| compound | space group | method | cell volume V (hexagonal axes, Z = 3) [Å³] |
|---|---|---|---|
| Mg3HgB6O13 | R3m | r2SCAN | 648.6 |